- PdPtAuH (space group I4mm): PBEsol with the coupling to phonons γ 4.01 mJ/(mol K²)
- LuTaW4 (space group F-43m): PBEsol with the coupling to phonons γ 6.11 mJ/(mol K²)
- MgAl2Si2 (space group P-3m1): PBEsol with the coupling to phonons γ 3.21 mJ/(mol K²)
- RhHg2 (space group I4/mmm): PBEsol with the coupling to phonons γ 3.27 mJ/(mol K²)
- CuTe2 (space group Pa-3): PBEsol with the coupling to phonons γ 5.81 mJ/(mol K²)
- CaNiAsH2 (space group P-6m2): PBEsol with the coupling to phonons γ 4.02 mJ/(mol K²)
- half-Heusler MgPtSb: PBEsol with the coupling to phonons γ 4.15 mJ/(mol K²)
- β-brass (CuZn) (space group Pm-3m): PBEsol with the coupling to phonons γ 1.51 mJ/(mol K²)